First-principles data

Q: What does Boltzmann equation in PET-MAD, on a structure that the potential relaxed and DFT didn't give for Sc2OSe2 (P-3) (temperature: 300)?
A: The Γ_4ph/Γ_total of heat-carrying modes (300 K, BTE, ML potential) is 2.9 %, the Λ at κ_cum/κL = 0.5 (MLP-based phonon BTE, 300 K) is 49.0 nm, the 300 K lattice thermal conductivity (LTC) along a from the Peierls–Boltzmann equation using a machine-learned potential is 2.49 W/m·K, the b-axis lattice thermal conductivity at room temperature (machine-learned interatomic potential, phonon BTE) is 2.49 W/m·K and the κL along c at room temperature (MLIP-BTE) is 2.06 W/m·K.